First-principles data

Within r²SCAN, SrPdPtAl₅ in Imm2 is found to have a number of electrons in occupied 4d states per Pd atom of 9.3, a DOS-weighted average of E − E_F over occupied Pd 4d states of -4.23 eV, a number of electrons in occupied 5d states per Pt atom of 9.1, a DOS-weighted average of E − E_F over occupied Pt 5d states of -4.38 eV, a number of electrons in occupied 3p states per Al atom of 2.2 and a DOS-weighted average of E − E_F over occupied Al 3p states of -3.34 eV.
C₁₆H₁₂Cu₂HgI₄N₂S in C2/c was studied in r2SCAN+rVV10, where its energy above the ground-state hull equals 214 meV per atom, its cohesive energy E_c equals 4.73 eV atom⁻¹, its theoretical density equals 3.31 g/cm3 and its formation energy with SOC equals -0.020 eV atom⁻¹.